| Compound | Symmetry | Method | Result |
|---|---|---|---|
| CuAl2-type CuIn2 | - | r2SCAN | unit cell volume 234.6 Å³; number of formula units Z 4 |
| Al3GaBP5 | Cm | PBEsol | unit cell volume (Z = 2) 367.8 Å³; volume per atom 18.39 Å³ |